First-principles data

Zn₂IrOs₃Ta₂ in P4/mmm, tetragonal was studied in Meep, on r2SCAN, where its wire-grid polarizer extinction ratio at 365 nm equals 45.0 dB and its optical transmission through the wire-grid polarizer (WGP) at 365 nm equals 61 %. Os₂Mo₂N in P6₃/mmc, hexagonal was studied in Meep, on r2SCAN, where its wire-grid polarizer extinction ratio at 365 nm equals 46.6 dB and its optical transmission through the wire-grid polarizer (WGP) at 365 nm equals 60 %.